## MgFe2PdO6 (R3)
r2SCAN+U results
net magnetic moment: 0.00 μB/formula unit

## Na2CuAsS4 (I-4)
r²SCAN results
net magnetic moment: 0.00 μB/formula unit

## CeGaO3 (Pnma)
BLYP results
net magnetic moment: 1.0 μB/formula unit

## Cr2SeTe (P4mm)
LDA results
remark: another spin order may be lower
net magnetic moment: 0.58 μB/formula unit

## Sr5Fe2V3O14 (P-3m1)
PBE+U results
remark: another spin order may be lower
net magnetic moment: 9.00 μB/formula unit

## LiBe4B3N6 (P-3m1)
r²SCAN results
net magnetic moment: 0.00 μB/formula unit

## CsFe2O4 (C2)
r2SCAN+U results
net magnetic moment: 0.00 μB/formula unit

## HfTa2TiO8 (P2/m)
SCAN results
remark: another spin order may be lower
net magnetic moment: 1.95 μB/formula unit